r²SCAN+rVV10 and r²SCAN predicts that MgSb (Pbca) has an electron Fröhlich coupling constant of 0.404, an E<sub>b</sub> (electron polaron) of 9.0 meV, a conduction-band polaron mass of 0.35 m0, a Fröhlich α (holes) of 0.578, a binding energy E<sub>pol</sub> of a hole polaron of 13 meV and a h⁺ polaron eff. mass of 0.69 m0. DFT-r2SCAN predicts that magnesium scandium selenide spinel has an electron Fröhlich coupling constant of 1.16, an E<sub>b</sub> (electron polaron) of 43 meV, a conduction-band polaron mass of 0.64 m0, a Fröhlich α (holes) of 1.40, a binding energy E<sub>pol</sub> of a hole polaron of 52 meV and a h⁺ polaron eff. mass of 1.1 m0.